Computed values

[r2SCAN meta-GGA] Ba2SrZn9 (space group R-3m): bare Drude plasma energy = 4.37 eV, energy of the lowest plasmon mode = 10.23 eV, −ε1/ε2 at 633 nm = 0.19, absorptance averaged over the solar spectrum in the opaque limit = 36 %, VLT (10 nm film) = 24 %, width of the hyperbolic region = 0.00 eV
[r2SCAN meta-GGA] Cu4AgAu (space group F-43m): bare Drude plasma energy = 6.78 eV, −ε1/ε2 at 633 nm = 0.57, absorptance averaged over the solar spectrum in the opaque limit = 26 %, VLT (10 nm film) = 26 %, mean imaginary part of the interband dielectric function from 800 to 2500 nm = 39
[r²SCAN+rVV10] Sc2Ca2Sb2P (space group I4/mmm, no. 139): bare Drude plasma energy = 2.25 eV, minimum principal-axis bare plasma energy ħω_p,min = 1.01 eV, energy of the lowest plasmon mode = 14.36 eV, absorptance averaged over the solar spectrum in the opaque limit = 63 %, VLT (10 nm film) = 39 %, width of the hyperbolic region = 0.18 eV
[r2SCAN meta-GGA] TaVGe4 (space group C2/m): bare Drude plasma energy = 5.04 eV, minimum principal-axis bare plasma energy ħω_p,min = 4.04 eV, energy of the lowest plasmon mode = 19.43 eV, absorptance averaged over the solar spectrum in the opaque limit = 43 %, VLT (10 nm film) = 16 %, width of the hyperbolic region = 0.00 eV
[r2SCAN meta-GGA] AuAgZr2 (space group P4mm, no. 99): bare Drude plasma energy = 4.33 eV, minimum principal-axis bare plasma energy ħω_p,min = 4.00 eV, energy of the lowest plasmon mode = 13.36 eV, absorptance averaged over the solar spectrum in the opaque limit = 45 %, VLT (10 nm film) = 17 %, width of the hyperbolic region = 0.00 eV
[r2SCAN meta-GGA] Zn2Pd8Mg (space group C2/m, no. 12): bare Drude plasma energy = 3.81 eV, minimum principal-axis bare plasma energy ħω_p,min = 3.31 eV, −ε1/ε2 at 633 nm = 0.42, absorptance averaged over the solar spectrum in the opaque limit = 36 %, VLT (10 nm film) = 24 %, width of the hyperbolic region = 0.00 eV
[r2SCAN meta-GGA] Ag4Al3 (space group Cm): bare Drude plasma energy = 6.42 eV, minimum principal-axis bare plasma energy ħω_p,min = 5.51 eV, energy of the lowest plasmon mode = 10.00 eV, −ε1/ε2 at 633 nm = 1.0, absorptance averaged over the solar spectrum in the opaque limit = 22 %, VLT (10 nm film) = 20 %
[r²SCAN+rVV10] SnNaK2As2 (space group Ibam, no. 72): bare Drude plasma energy = 2.12 eV, minimum principal-axis bare plasma energy ħω_p,min = 0.88 eV, energy of the lowest plasmon mode = 0.87 eV, onset of interband transitions = 0.98 eV, width of the transparency window above the plasmon = 0.11 eV, absorptance averaged over the solar spectrum in the opaque limit = 68 %